{"compound": "HfXe15N16H16O48F32", "space_group": "Cm", "method": "r2SCAN+D4", "volume of the unit cell (256 atoms) [Å³]": 3748}
{"compound": "Ta2Pt", "space_group": "I4/mmm", "method": "vdW-DF-C09", "volume of the unit cell [Å³]": 100.0, "number of formula units Z": 2, "volume per atom [Å³]": 16.67}
{"compound": "La5SnTe4", "space_group": "I4/m", "method": "r2SCAN+rVV10", "volume of the unit cell (20 atoms) [Å³]": 685.4, "volume per atom [Å³]": 34.27}
{"compound": "Sr2NiCuSb2", "space_group": "P-6m2", "method": "AM05", "volume of the unit cell [Å³]": 150.8, "number of formula units Z": 1}
{"compound": "vanadium tetraphosphide", "space_group": "C2/c", "method": "r²SCAN", "volume of the unit cell [Å³]": 331.2, "number of atoms in the cell": 20}
{"compound": "Mg5S3Se2", "space_group": "Cm", "method": "r2SCAN+D4", "volume of the unit cell (20 atoms) [Å³]": 476.4}
{"compound": "Pt", "space_group": "Fm-3m", "method": "CHGNet 0.3.0 (machine-learned potential)", "volume of the unit cell [Å³]": 62.86, "number of atoms in the cell": 4}
{"compound": "Sc2InN3", "space_group": "P-3m1", "method": "LDA", "volume of the unit cell [Å³]": 68.28, "number of formula units Z": 1, "volume per atom [Å³]": 11.38}
{"compound": "In2GaAsSb2", "space_group": "P-4m2", "method": "r²SCAN", "volume of the unit cell (12 atoms) [Å³]": 369.8}
{"compound": "SrTiF6", "space_group": "Fm-3m", "method": "PBE0", "volume of the unit cell (Z = 4) [Å³]": 630.7}
{"compound": "Pd8Te", "space_group": "I4/mmm", "method": "r²SCAN", "volume of the unit cell [Å³]": 280.3, "number of formula units Z": 2}
{"compound": "LaRuGe", "space_group": "P4/nmm", "method": "PBEsol", "volume of the unit cell (Z = 2) [Å³]": 128.4}
{"compound": "UV2", "space_group": "P6/mmm", "method": "PBEsol", "volume of the unit cell [Å³]": 47.23, "number of atoms in the cell": 3}
{"compound": "hexagonal dysprosia", "method": "PBEsol", "volume of the unit cell (5 atoms) [Å³]": 66.15, "volume per atom [Å³]": 13.23}
{"compound": "C10H12N2O4S", "space_group": "P-1", "method": "r2SCAN+rVV10", "volume of the unit cell (58 atoms) [Å³]": 538.2}
{"compound": "WPI", "space_group": "P-6m2", "method": "LDA", "volume of the unit cell (Z = 2) [Å³]": 115.8}
{"compound": "HgCd2", "space_group": "I4/mmm", "method": "CHGNet 0.3.0 (machine-learned potential)", "volume of the unit cell [Å³]": 144.2, "number of atoms in the cell": 6}
{"compound": "FeRuRh10", "space_group": "C2/m", "method": "r²SCAN", "remark": "not the ground state", "volume of the unit cell [Å³]": 327.1, "number of formula units Z": 2}
{"compound": "MgZnTe2", "space_group": "P3m1", "method": "PET-OMAD-S+D3(BJ) (machine-learned potential)", "volume of the unit cell [Å³]": 235.1, "number of formula units Z": 2}
{"compound": "La2MgO4", "space_group": "I4/mmm", "method": "r²SCAN", "volume of the unit cell (Z = 2) [Å³]": 189.8}
{"compound": "Pb2HfTiO6", "space_group": "P4/mmm", "method": "PBEsol", "volume of the unit cell [Å³]": 131.4, "number of formula units Z": 1}
{"compound": "NaBa4Be2Zr2B6O18Cl3", "space_group": "P4_2nm", "method": "r²SCAN", "volume of the unit cell [Å³]": 1067, "number of atoms in the cell": 72}
{"compound": "NbCuSn", "space_group": "P6_3/mmc", "method": "PBEsol", "volume of the unit cell (Z = 2) [Å³]": 99.64}
{"compound": "B1 lithium chloride", "method": "r2SCAN+D3(BJ)", "volume of the unit cell (Z = 4) [Å³]": 127.5, "volume per atom [Å³]": 15.94}
{"compound": "BaAg3Ga", "space_group": "I4mm", "method": "PBEsol", "volume of the unit cell [Å³]": 231.5, "number of formula units Z": 2}
{"compound": "Hf2N2O", "space_group": "I4/mmm", "method": "PBEsol", "remark": "doubtful: two programs disagree under PBEsol", "volume of the unit cell (Z = 2) [Å³]": 172.3, "volume per atom [Å³]": 17.23}
{"compound": "TaNbP2", "space_group": "C2", "method": "PBEsol", "volume of the unit cell [Å³]": 372.9, "number of formula units Z": 6}
{"compound": "Ba3NpF10", "space_group": "Cmcm", "method": "r2SCAN+U", "volume of the unit cell [Å³]": 939.1, "number of formula units Z": 4}
{"compound": "HfZr2TiO8", "space_group": "C222", "method": "PBEsol", "volume of the unit cell [Å³]": 321.1, "number of formula units Z": 2}
{"compound": "Mg2Pd3Sn", "space_group": "C2/m", "method": "PET-MAD-S 1.6 (machine-learned potential)", "volume of the unit cell [Å³]": 196.9, "number of atoms in the cell": 12, "volume per atom [Å³]": 16.41}
{"compound": "In2GaAl2N5", "space_group": "Imm2", "method": "PET-OMat-S (machine-learned potential)", "volume of the unit cell [Å³]": 256.7, "number of formula units Z": 2}
{"compound": "ReCo2Ge", "space_group": "Fm-3m", "method": "r²SCAN", "volume of the unit cell (Z = 4) [Å³]": 202.7, "volume per atom [Å³]": 12.67}